crystal	symmetry	theory	result
Sc$_3$SnB	No. 221	r2SCAN	plasma frequency 1.5 eV; rms Fermi velocity 0.26 ×10⁶ m/s; electron–phonon coupling-weighted log-average phonon energy ħω_log 28 meV; root-mean-square phonon energy ħω_2 weighted by electron–phonon coupling 39 meV; λ⟨(ħω)²⟩ 240 meV²; phonon energy at 50% of the integrated e-ph coupling strength λ 22 meV
Sc$_2$RuIn	No. 123	r2SCAN	plasma frequency 4.3 eV; rms Fermi velocity 0.68 ×10⁶ m/s; electron–phonon coupling-weighted log-average phonon energy ħω_log 16 meV; root-mean-square phonon energy ħω_2 weighted by electron–phonon coupling 20 meV; λ⟨(ħω)²⟩ 83 meV²; phonon energy at 50% of the integrated e-ph coupling strength λ 14 meV
hexagonal MnPtGa	P63/mmc	PBEsol	plasma frequency of the majority-spin carriers 4.3 eV; majority-spin density of states at the Fermi level 0.21 per eV per atom; electron-phonon coupling strength in the majority-spin channel 0.28; transport e-ph coupling strength of majority-spin electrons 0.29; minority-spin plasma energy 3.9 eV; Fermi-level DOS of minority-spin electrons 0.33 per eV per atom
LaNiGa$_3$	No. 107	r2SCAN	plasma frequency 4.8 eV; rms Fermi velocity 0.60 ×10⁶ m/s; Fermi-level density of states g(E$_F$) summed over spin 0.47 per eV per atom; electron–phonon coupling constant λ 0.47; λ$_{tr}$ 0.46; energy below which phonons contribute 50% of the transport coupling constant λ$_{tr}$ 13 meV